Simulation summary

Q: What does r2SCAN+rVV10 give for SrSnSb (Cmcm)?
A: The avg. Bader vol. (Sr) is 22.1 Å³, the avg. Bader vol. (Sn) is 32.4 Å³ and the avg. Bader vol. (Sb) is 47.5 Å³.

Q: What does HSE06 hybrid DFT give for C4H6CuN6Na2O4 (P2/c, no. 13)?
A: The computed smallest direct gap is 3.06 eV.

Q: What does r2SCAN meta-GGA give for AlPt6Ta (P4/mmm, no. 123)?
A: The shortest Pt–Pt distance is 2.77 Å, the first-neighbor distance r(Ta–Pt) is 2.77 Å and the first-neighbor distance r(Pt–Al) is 2.79 Å.

Task: estimate the r2SCAN meta-GGA result for CuGdO2 (R-3m, no. 166) (at 600 K).
Answer: median mean free path of heat-carrying phonons 65 nm, median vg (heat carriers) 2.8 km s⁻¹ and τ_median of heat-conducting phonons 20 ps

Task: estimate the r2SCAN meta-GGA result for Rh2CaBa3O9 (C2/c, no. 15).
Answer: relative change in magnetic moment per unit volumetric strain, (dM/M)/(dV/V) 0.03 and K 102 GPa

Task: estimate the r2SCAN meta-GGA result for FeTiAs (P4/nmm, no. 129).
Answer: interband part of Im ε(ω) at a photon energy of 0.5 eV 47, interband part of Im ε(ω) at a photon energy of 0.75 eV 56, interband part of Im ε(ω) at a photon energy of 1 eV 50, interband part of Im ε(ω) at a photon energy of 1.25 eV 42, interband part of Im ε(ω) at a photon energy of 1.5 eV 36 and interband part of Im ε(ω) at a photon energy of 2 eV 23

Q: What does r2SCAN meta-GGA give for CoTi2Zr2 (C2/m, no. 12)?
A: The interband part of Im ε(ω) at a photon energy of 0.5 eV is 82, the interband part of Im ε(ω) at a photon energy of 0.75 eV is 63, the interband part of Im ε(ω) at a photon energy of 1 eV is 47, the interband part of Im ε(ω) at a photon energy of 1.25 eV is 38, the interband part of Im ε(ω) at a photon energy of 1.5 eV is 31 and the interband part of Im ε(ω) at a photon energy of 2 eV is 24.

Task: estimate the r2SCAN meta-GGA result for TaTiIr2Rh2Zn2 (P-4m2) (1 + 1 superlattice) (remark: doubtful: the average over energy may be far from the value at the Fermi level itself, and can even change the other way).
Answer: density of states within about 0.4 eV of the Fermi energy 0.288 states/eV per atom

Q: What does r2SCAN+rVV10 give for amorphous zirconium titanium oxide (Zr0.81Ti0.19O2) (remark: a learned potential made the glass)?
A: The harmonic phonon specific heat at 500 K is 0.580 kJ/(kg K) and the harmonic phonon specific heat at 600 K is 0.600 kJ/(kg K).

Q: What does r2SCAN+rVV10, against HSE06's band edges give for Zn at the Al position in Al2HgTe4 (I-4, no. 82)?
A: The depth of the donor charge transition level from the CBM is 1.73 eV, the acceptor level position above Ev is 0.38 eV, the min(ET − EV, EC − ET) for the deepest defect level is 0.38 eV, the defect-related photoluminescence (PL) peak energy is 1.27 eV and the classical capture barrier is 1.28 eV.

Task: estimate the mBJ result for rock-salt ZnO (Fm-3m) (-0.75% uniaxial strain along [001]).
Answer: computed direct band gap 4.379 eV
In experiments on unstrained ZnO (wurtzite, P63mc), the band gap is 3.2 eV.

Task: estimate the r2SCAN+rVV10 result for Pa2RbSbS8 (Cm, no. 8).
Answer: occupied Sb 5s band center relative to the valence band maximum -8.40 eV, 5p-projected electron count per Sb site in the occupied bands 2.4, 3p-projected electron count per S site in the occupied bands 4.4 and occupied S 3p band center relative to the valence band maximum -2.50 eV

Q: What does r2SCAN+U give for VOF (P2_1/c, no. 14)?
A: The TCW is -44 K.
Experiment gives VOF (rutile, P42/mnm) a Curie-Weiss temperature of -10 K.

Task: estimate the revPBE result for MnWO4 (P2/c).
Answer: top Γ-point phonon frequency ν_max with the long-range dipole-dipole (LO-TO) correction 804 cm-1

Q: What does HSE06 with spin–orbit coupling give for hole transport in Bi2Ba5O2 (P4/mmm, no. 123)?
A: The (PF/τ)_max (300 K) is 2.4 ×10¹⁰ W/(m K² s), the (PF/τ)_max (600 K) is 8.0 ×10¹⁰ W/(m K² s) and the (PF/τ)_max (900 K) is 14 ×10¹⁰ W/(m K² s).

Q: What does HSE06 with spin–orbit coupling give for hole transport in CdSiP2 chalcopyrite?
A: The absolute Seebeck coefficient S(T = 900 K) at doping level N = 1e+18 cm⁻³ is 729 μV/K, the absolute Seebeck coefficient S(T = 900 K) at doping level N = 1e+19 cm⁻³ is 531 μV/K, the absolute Seebeck coefficient S(T = 900 K) at doping level N = 1e+20 cm⁻³ is 340 μV/K and the absolute Seebeck coefficient S(T = 900 K) at doping level N = 1e+21 cm⁻³ is 166 μV/K.